Computed values

Within revPBE+D3(BJ), Cd2SSe (space group P3m1, No. 156) is found to have a volume of the conventional unit cell of 106.5 Å³ and a number of formula units Z of 1.

Within r2SCAN+rVV10, Nb2RbPSe10 (space group Pc, No. 7) is found to have a volume of the conventional unit cell (Z = 2) of 750.4 Å³ and a volume per atom of 26.80 Å³.

Mg3Ir2Rh (space group P4/mmm, No. 123) was studied in MACE-MPA-0 (machine-learned potential), where its volume of the conventional unit cell equals 92.11 Å³, its number of atoms in the cell equals 6 and its volume per atom equals 15.35 Å³.

Within PBEsol, B2 ScPt (space group Pm-3m) is found to have a volume of the conventional unit cell (Z = 1) of 34.64 Å³ and a volume per atom of 17.32 Å³.

Within r2SCAN+rVV10, SnSc2Au2S4 (space group P3m1, No. 156) is found to have a volume of the conventional unit cell of 200.5 Å³ and a number of formula units Z of 1.

Within r²SCAN, Ti3HfGe4Sb4 (space group Pmma, No. 51) is found to have a volume of the conventional unit cell of 463.9 Å³, a number of formula units Z of 2 and a volume per atom of 19.33 Å³.

Within r²SCAN, Sn3V10Si3 (space group P-62m, No. 189) is found to have a volume of the conventional unit cell of 239.2 Å³ and a number of formula units Z of 1.

TlAsTe2 (space group R3m) was studied in HSE06, where its volume of the conventional unit cell (hexagonal axes, Z = 3) equals 371.7 Å³.